Computed values

When SnGeSi7C3 in Cm (-4.5% (001) biaxial strain, out-of-plane dimension fixed) is calculated with PBEsol, the electronic density of states near the Fermi level (within about 0.4 eV) is 0.225 states/eV per atom, the energy relative to the unstrained structure is 54.21 meV per atom and the direction-averaged in-plane stress σip (positive for tension) is -13.27 GPa.

When Ag7Au4Sb in C2/m is calculated with r²SCAN, the shortest Ag–Ag bond length is 2.87 angstrom, the shortest Au–Au bond length is 2.89 angstrom and the shortest Ag–Sb distance is 2.91 angstrom.

We ran r²SCAN with spin–orbit coupling on SnBr2 in Pnma and found that its VB spin splitting is 0.00 meV, its k-linear spin-splitting coefficient of the valence band is 0.00 eV Å, its spin-splitting energy ΔE (CB) is 0.00 meV and its conduction-band spin-splitting coefficient α is 0.00 eV Å.

We ran r²SCAN on Cs2NaFe(CN)6 in P21/c and found that its Pugh's ductility index (B/G) is 2.69, its longitudinal sound velocity is 3.42 km s⁻¹, its transverse sound velocity is 1.71 km s⁻¹, its mean sound speed is 1.92 km s⁻¹, its θ_Debye is 212 K and its amorphous limit of the lattice thermal conductivity is 0.52 W/(m K).

When Cs2PdHgBr6 in I4/mmm (-1% uniaxial strain along [100]) is calculated with PET-OMat-S (machine-learned potential), the mean atomic volume is 37 Å³ per atom.

We ran HSE06, changed by as much as spin-orbit coupling changes the semilocal one on gamma-AgI (after r2SCAN+rVV10 structural relaxation) and found that its calculated band gap is 2.3 eV. In experiments on AgI (F-43m), the band gap is 2.91 eV (γ (zincblende), liquid-helium temperature where available).

When YIr/ZnS(110) is calculated with r²SCAN, the specific interfacial energy is -0.45 J m⁻².

When the random-alloy phase of YMgAl0.238In0.762 in P-62m is calculated with r²SCAN, the mean atomic volume is 25 Å³ per atom.

When Sc6GaSn2 in P-62m is calculated with r²SCAN, the d ln M/d ln V is 0.11 and the B is 73.0 GPa.

We ran r²SCAN on Y3Zn4Al7 in C2/m and found that its C44 is 76.1 GPa, its C55 is 45.5 GPa, its C66 is 65.3 GPa, its C15 is 2.5 GPa, its C25 is 3.6 GPa and its C35 is 1.6 GPa.

When TlZnPO4 in P21 is calculated with r²SCAN, the C11 is 68.0 GPa, the C12 is 35.5 GPa, the C13 is 39.3 GPa, the C22 is 94.2 GPa, the C23 is 35.1 GPa and the C33 is 52.2 GPa.

We ran r²SCAN+rVV10 on K4P21I in Cmcm and found that its Vzz at the I nucleus is -5.64 ×10²¹ V/m², its (Vxx − Vyy)/Vzz at the I site is 0.96, its unsigned quadrupole coupling constant (QCC) of I is 93.7 MHz and its highest zero-field quadrupole resonance frequency of the I nuclei is 25.0 MHz.

When YMoN3 in P21/m (at 300 K) is calculated with r²SCAN, the lattice contribution to the thermal conductivity parallel to a is 11 W/(m K), the phonon thermal conductivity along b is 22 W/(m K) and the lattice part of the thermal conductivity along c is 10 W/(m K).

When a (0 0 1)-oriented VTe surface in P4/nmm (terminated by Te over 2 V) is calculated with r²SCAN+rVV10, the surface formation energy is 0.2 J m⁻².

We ran r²SCAN+rVV10 on Fddd RuAl2(001) deposited on R-3m Bi2Se3(0001) and found that its W_sep is 0.90 J m⁻² and its shortest nearest-neighbor distance across the interface is 2.54 angstrom.

We ran r²SCAN on RhPd6Cu in P4/mmm and found that its volume-normalised absorption cross-section of a small spherical particle in water over 400–700 nm is 14 μm²/μm³ and its volume-normalised absorption cross-section of a small spherical particle in water over 700–1350 nm is 2.6 μm²/μm³.

We ran r²SCAN on Zr3Au2In in P4/mmm and found that its magnetisation μ0M is 0.006 T and its spin polarization ratio at the Fermi level is 0.0 %.

We ran r²SCAN on Nb3GeC in Cmcm and found that its shear modulus is 111 GPa, its modulus of elasticity is 285 GPa, its Poisson's ratio σ is 0.28, its crystallographic density Dx is 8.17 g/cm^3, its B is 218 GPa and its universal anisotropy is 0.49.

We ran r²SCAN+rVV10 on TiAl(101) on VSi-terminated V3Si(001) and found that its W_sep is 4.12 J m⁻², its Wad (capped at 2γ_metal) is 4.09 J m⁻², its θc is 0 degrees and its interfacial spacing d is 2.17 angstrom.

We ran PBEsol on Mg6Ag2Pd in P-3m1 (at the lattice parameters of Mg6Rh2Pd) and found that its electrical resistivity at 300 K is 4 uOhm cm.

When Ta3Fe in P4/mmm is calculated with r²SCAN, the shortest Ta–Fe distance is 2.70 angstrom and the shortest Ta–Ta bond length is 2.84 angstrom.

We ran r²SCAN+rVV10 on amorphous Sb22As20S32Se26 (remark: a learned potential made the glass; this method failed its lab check; its conductivities tend to be low) and found that its 600 K thermal conductivity by the Allen-Feldman (AF) method is 0.174 W/(m K).

We ran r²SCAN+rVV10 on Sr6SeS5 in C2/m (at 600 K) and found that its κL ∥ a (within one 100 nm grain) is 2.6 W/(m K), its intragranular κ_lat along the b axis (grain size 100 nm) is 2.5 W/(m K) and its lattice contribution to the thermal conductivity along c within one grain of size 100 nm is 2.7 W/(m K).

We ran r²SCAN+D4 on rhombohedral GeSe and found that its E_exf per unit area is 15.9 meV/Å^2 and its E_exf (no vdW term) is 4.49 meV/Å^2.

We ran HSE06 on CsMg4P2As in P4/mmm and found that its ΔHf is -0.8 eV per atom.

When a neutral N vacancy (site 2 of 4) in In3N2P in P3m1 (vs. pure elements, 36 atoms/cell) is calculated with r²SCAN, the E_f is 1.2 eV.

When Er(HSO4)3 in P21/c is calculated with r²SCAN, the C46 is -0.5 GPa.

We ran r²SCAN on ScNiSi in Pnma and found that its ωp (E ∥ a) is 2.7 eV, its plasma frequency along the b axis is 4.6 eV and its c-axis plasma frequency is 2.4 eV.

We ran r²SCAN on ZnInON in Pmc21 (for T = 300 K) and found that its 3rd-order/2nd-order force ratio in percent for thermal displacements with classical statistics is 20, its 100 × τ_4ph⁻¹/τ_total⁻¹ for heat-carrying modes is 8 and its coherences' conductivity κC as a percentage of total lattice thermal conductivity is 0.00.

We ran r²SCAN on K2SbB3O8 in P21/c (for T = 600 K) and found that its lattice thermal conductivity κL is 0.95 W/(m K), its lattice contribution to thermal conductivity in the isotopically pure limit is 0.96 W/(m K), its lattice thermal conductivity of a polycrystal with 100 nm grains is 0.93 W/(m K), its phononic thermal diffusivity is 0.34 mm²/s, its CV is 2.80 MJ/(m³ K) and its heat-capacity-weighted mean anharmonic linewidth relative to frequency (%) is 6.1.

When V vacancy in Ba3V2O8 in R-3m is calculated with r²SCAN with HSE06 band edges, the number of unpaired electrons (q = +2) is 1, the number of unpaired electrons (q = +1) is 0.00, the number of unpaired electrons (q = -1) is 0.00, the number of unpaired electrons (q = -3) is 0.00 and the number of unpaired electrons (q = -5) is 0.00.

When La6PdAu2N in P21/c is calculated with r²SCAN, the ΔHf is -0.8 eV per atom.